Computed values

DFT (r2SCAN) run on BAl2N3 [Cc, #9], (100) in-plane biaxial strain of +1% finished: average volume per atom = 8.9 Å³ per atom
r2SCAN+rVV10 run on ZrNBr [Pmmn], at 600 K finished: median mean free path (MFP) of heat-conducting phonons = 5.0 nm, κ-weighted median phonon speed = 3.1 km/s, median lifetime of the phonons responsible for heat conduction = 1.8 ps
DFT (PBEsol) run on SrGdAu2Ga2 [P-3m1] finished: calculated band gap = 0.00 eV
DFT (r2SCAN) run on Ca2Pt8Si [Amm2] finished: Drude plasma frequency = 3.64 eV, Fermi velocity vF (rms) = 4.64 ×10⁵ m/s, λ × ρ0 = 18.4 ×10⁻¹⁶ Ω m², ωp,min = 2.96 eV, maximum plasma frequency = 4.38 eV, resistivity × MFP along the best axis = 13.5 ×10⁻¹⁶ Ω m²
DFT (r2SCAN) run on CuAu6Ga [I4/mmm] finished: EFG Vzz (Cu) = -1.85 ×10²¹ V/m², electric field gradient asymmetry η at the copper nucleus = 0.00, Cu quadrupolar coupling constant CQ (absolute value) = 9.85 MHz, highest Cu NQR frequency = 4.93 MHz, EFG Vzz (Ga) = -0.70 ×10²¹ V/m², electric field gradient asymmetry η at the gallium nucleus = 0.00
DFT (r2SCAN) run on CoFeV [I4mm, #107] finished: calculated band gap = 0.00 eV
DFT (r2SCAN) run on SbSe2 [C2/m] (remark: doubtful: it includes the strain energy of another functional's geometry) finished: E_f = -0.23 eV/atom
r2SCAN+U run on plutonium(III) oxide [P-3m1, #164] finished: 6d orbital population per Pu atom (occupied states) = 1.2, centroid of the occupied Pu 6d PDOS (E_VBM = 0) = -4.59 eV, 5f orbital population per Pu atom (occupied states) = 5.2, centroid of the occupied Pu 5f PDOS (E_VBM = 0) = -0.78 eV, 2p orbital population per O atom (occupied states) = 4.7, centroid of the occupied O 2p PDOS (E_VBM = 0) = -4.08 eV
optB88-vdW run on BaPd5 [P6/mmm], Cs substituting for Ba, 1 in 6 finished: DOS within ~0.4 eV of EF = 0.921 states/eV per atom
r2SCAN shifted to the HSE06 gap run on CrTlO4Br [C2/m, #12] finished: index of refraction for b-polarized light (589 nm) = 2.25, n at 589 nm along the indicatrix axis 27° from the crystallographic c axis = 2.31, index of refraction at 589 nm along a principal axis tilted 52° from a = 2.38
r2SCAN+U run on WTaMg2O6 [R3, #146] finished: Néel transition temperature = 17 K, magnetic transition temperature from mean-field theory (MFT) = 21 K, Weiss temperature = -24 K, spin-wave bandwidth = 3.8 meV, maximum spin-wave velocity = 2.7 km/s, lowest spin-wave speed c_min = 1.6 km/s
r2SCAN+rVV10 run on YBa5S6 [C2/m, #12] finished: stiffness coefficient c11 = 91.5 GPa, stiffness coefficient c12 = 28.9 GPa, stiffness coefficient c13 = 38.5 GPa, stiffness coefficient c22 = 91.0 GPa, stiffness coefficient c23 = 37.8 GPa, stiffness coefficient c33 = 80.9 GPa
DFT (r2SCAN) run on BeHgTe2 [I-42d, #122] finished: average volume per atom = 28.2 Å³ per atom
DFT (r2SCAN) run on Al4Ru5Nb [P4/mmm, #123] finished: average volume per atom = 13.8 Å³ per atom
DFT (r2SCAN) run on interface between crystalline Ru and a-HfO2 (remark: a learned potential made the glass; this method failed its lab check) finished: effective work function = 4.438 eV
r2SCAN+rVV10 run on C12H20N6O8S2Zn [C2/m, #12] finished: E_f = -0.32 eV/atom